Ge2SnCl4F4 in C2/m; r2SCAN+rVV10; mean distance from F to its nearest neighbour: 1.932 Å; mean distance from Cl to its nearest neighbour: 2.413 Å